First-principles data

We ran DFT (r2SCAN) on Sn₂In₃Mg (Cmmm, #65) and found that its conventional cell volume is 306.2 Å³ and its number of formula units Z is 2. We ran hybrid DFT (HSE06) on Sr2HfSe4 (I4/mmm) and found that its unit cell volume (Z = 2) is 412.9 Å³ and its volume per atom is 29.49 Å³.